When Sn3Se4 (Pbam) is calculated with DFT-PBEsol (remark: without LO-TO splitting), the highest phonon wavenumber at q = 0 (without LO–TO splitting) is 199 cm⁻¹.
When Ga2FeF9 (P-3m1) is calculated with HSEsol, the mean atomic volume is 13.4 Å3/atom.
We ran SevenNet-0 (machine-learned potential) on Ta2W3C5 (P-6m2) and found that its formation energy is -0.12 eV per atom.
When AuAgBa2Te2F2 (P-4m2) is calculated with rSCAN, the conduction-band effective mass is 0.29 m₀.
When Ta3AlN4 (Pm-3m) is calculated with DFT-r2SCAN, the formation energy is -0.86 eV per atom.
We ran DFT-r2SCAN on LaAgSn2 (P4/nmm) and found that its bare intraband plasma frequency ħω_p is 4.23 eV, its unscreened plasma energy (minimum over polarisation directions) is 2.62 eV, its lowest plasmon frequency is 12.62 eV, its plasmonic quality factor −ε1/ε2 at 633 nm is 0.28, its total solar absorptance of an opaque surface is 37 % and its light transmittance τv of a 10 nm layer is 33 %.
We ran r2SCAN+rVV10 on lead tetrafluoride (001)/magnesium fluoride (100) and found that its work of separation per unit area is 0.510 J/m2, its minimum atom–atom distance between film and substrate is 1.99 Å and its interfacial dipole energy is 1.41 eV.
We ran r2SCAN+rVV10 with HSE06 band edges on Pnma NaMgF3(010) on Fm-3m Mg2Ge(111) and found that its valence band discontinuity ΔEv (positive if higher in the film) is -7.64 eV and its conduction band discontinuity ΔEc (positive if higher in the film) is 1.55 eV.
When Ti3SiC (Cmcm) is calculated with DFT-r2SCAN, the calculated band gap Eg is 0.00 eV.
We ran DFT-r2SCAN on Ga2Fe3Mn4 (P-1) and found that its stiffness coefficient c44 is 50.9 GPa, its stiffness coefficient c55 is 58.3 GPa, its stiffness coefficient c66 is 44.0 GPa, its stiffness coefficient c14 is 35.5 GPa, its stiffness coefficient c15 is 4.6 GPa and its stiffness coefficient c16 is -1.7 GPa.
We ran DFT-r2SCAN on Zn22Pu3 (I4_1/amd) and found that its N(EF) is 0.45 per eV per atom.
When Cd2CuCs3Cl9 (P-3m1) is calculated with DFT-HSE06, the magnitude of the largest Cu magnetic moment within atomic spheres is 0.72 μB.
When the (010) NiPuC2 surface (Amm2) (film thickness 6.8 Å) is calculated with DFT-PBEsol, the surface formation energy is 2.33 J/m2.
We ran DFT-r2SCAN on orthorhombic calcium zirconium oxide and found that its Fröhlich α for holes is 3.7 and its Fröhlich coupling constant αe is 2.8.
When SnIrY2 (P2_1/m) is calculated with DFT-r2SCAN, the orbital-resolved DOS at EF for Y 4d (eV⁻¹ per Y atom) is 0.32, the orbital-resolved DOS at EF for Ir 5d (eV⁻¹ per Ir atom) is 0.28, the orbital-resolved DOS at EF for Sn 5s (eV⁻¹ per Sn atom) is 0.029 and the orbital-resolved DOS at EF for Sn 5p (eV⁻¹ per Sn atom) is 0.48.
When Mo2Nb2CN3 (P3m1) is calculated with LDA (VWN), the density of states within about 0.2 eV of the Fermi energy is 0.268 states/eV per atom.
When PdSe6Br2 (P-1) (at 600 K) is calculated with r2SCAN+rVV10, the frequency ω at which the normalized cumulative κL reaches 50% is 29 cm⁻¹ and the frequency ω at which the normalized cumulative κL reaches 90% is 93 cm⁻¹.
When InAs2Te4 (R-3m) is calculated with r2SCAN+rVV10, the density ρ is 6.46 g/cm^3, the decomposition energy ΔEd (compound minus competing phases) is 76 meV per atom, the cohesive energy (E_coh) is 2.76 eV per atom and the total density of states (TDOS) at EF is 0.46 per eV per atom. Experimentally, InAs2Te4 (hexagonal) has a density of 6.38 g/cm³.
When interstitial S in tetradymite (Bi2Te2S) (R-3m) (in the growth that favours it most) is calculated with r2SCAN+rVV10 with HSE06 band edges (remark: further charges may be stable), the formation energy (charge +2, Fermi level at VBM) is 1.33 eV, the formation energy (charge +1, Fermi level at VBM) is 1.49 eV, the formation energy (charge 0, Fermi level at VBM) is 1.56 eV and the formation energy (charge -2, Fermi level at VBM) is 3.71 eV.
When gadolinium cuprate (Cmce) is calculated with DFT-r2SCAN, the compression modulus is 134 GPa.
We ran EAM (force field) on NiPt5Co4 (P4/mmm) and found that its mean atomic volume is 12.8 Å3/atom.
We ran DFT-r2SCAN on AuScSe2 (R-3m) and found that its density ρ is 7.601 g/cm^3, its average nearest-neighbor distance is 2.771 Å, its a-axis lattice constant is 3.985 Å, its cell parameter along the c axis is 19.05 Å and its ⟨d⟩ from the Se site to its 6 NNs is 2.796 Å.
We ran DFT-r2SCAN on Zr2ScSb2 (P4/mbm) and found that its closest Zr–Sb contact distance is 2.93 Å and its closest Sc–Sb contact distance is 2.96 Å.
When the junction between sodium niobate and silver tantalate on a (001) SrTiO3 substrate is calculated with a dielectric-dependent hybrid+SOC (remark: this method failed a lab check: barrier for electrons), the conduction band discontinuity ΔEc (positive if higher in the second layer) is 0.521 eV.
When NiNaPS4 (I4/mcm) is calculated with DFT-r2SCAN, the mean atomic volume is 22.6 Å3/atom.
We ran DFT-r2SCAN on ScFePt2 (P4/mmm) and found that its Bader volume averaged over Sc sites is 9.2 Å^3, its Bader volume averaged over Fe sites is 11.7 Å^3 and its Bader volume averaged over Pt sites is 20.3 Å^3.
When GaNa5Ge2 (P2_1/m) is calculated with DFT-r2SCAN, the stiffness coefficient c44 is 6.3 GPa, the stiffness coefficient c55 is 16.5 GPa, the stiffness coefficient c66 is 9.7 GPa, the stiffness coefficient c15 is 2.1 GPa, the stiffness coefficient c25 is -2.6 GPa and the stiffness coefficient c35 is 8.7 GPa.
We ran DFT-r2SCAN on Fe4Zr4Si7 (I4/mmm) and found that its 1D u_rms(Zr) at 298 K is 0.058 Å, its 1D u_rms(Fe) at 298 K is 0.058 Å and its 1D u_rms(Si) at 298 K is 0.070 Å.
We ran DFT-HSE06 on Cu2TlBr8 (P-1) and found that its calculated band gap Eg is 1.40 eV.
When Y4Te3Se2S2 (C2/m) is calculated with r2SCAN+rVV10, the unsigned quadrupole coupling constant (QCC) of S is 0.526 MHz and the highest ν_NQR(S) is 0.288 MHz.
When tungsten carbide (11-20)/nickel titanate (0001) is calculated with r2SCAN+rVV10 (remark: this method failed a lab check: work of separation), the work of separation per unit area is 2.66 J/m2.
We ran DFT-r2SCAN on Al5SbAs4 (Immm) and found that its mean atomic volume is 19.2 Å3/atom.